GGA-PBEsol gives MgS$_{2}$ (P6$_{3}$/mmc, #194) a cell volume V of 121.4 Å³, a number of atoms in the cell of 6 and a volume per atom of 20.23 Å³.
r2SCAN+rVV10 gives CoGeS4 (P1) a cell volume V (Z = 5) of 563.7 Å³.
DFT-LDA predicts that MoIrCo$_{3}$Ni$_{3}$ (P$\bar{4}$m2, #115) (remark: doubtful) has a cell volume V of 87.99 Å³ and a number of atoms in the cell of 8.
r2SCAN+rVV10 gives Cs$_{2}$RbAg$_{3}$P$_{2}$ (R$\bar{3}$m, #166) a cell volume V (hexagonal axes, 24 atoms) of 725.0 Å³ and a volume per atom of 30.21 Å³.
PET-OMat-S (machine-learned potential) gives Zn$_{5}$HgS$_{6}$ (P3m1, #156) a cell volume V (12 atoms) of 254.7 Å³ and a volume per atom of 21.23 Å³.
MACE-MPA-0 (machine-learned potential) gives rock-salt InSe a cell volume V of 211.8 Å³ and a number of formula units Z of 4.
LAK predicts that LaNbO4 (P-4m2) has a cell volume V (6 atoms) of 79.04 Å³ and a volume per atom of 13.17 Å³.
r2SCAN+rVV10 predicts that Li2O (P-3m1) has a cell volume V (Z = 1) of 30.87 Å³ and a volume per atom of 10.29 Å³.
DFT-LDA predicts that TiNi$_{2}$Si$_{2}$ (Fmmm, #69) has a cell volume V (Z = 4) of 244.6 Å³ and a volume per atom of 12.23 Å³.
GGA-PBEsol gives Mg$_{5}$Sc$_{3}$ (Cmmm, #65) a cell volume V of 359.8 Å³, a number of formula units Z of 2 and a volume per atom of 22.49 Å³.
GGA-PBEsol gives BaHBr$_{2}$ (P2/m, #10) a cell volume V (8 atoms) of 221.2 Å³.
GGA-PBEsol gives Co2PtSi6 (Immm) a cell volume V of 243.7 Å³ and a number of formula units Z of 2.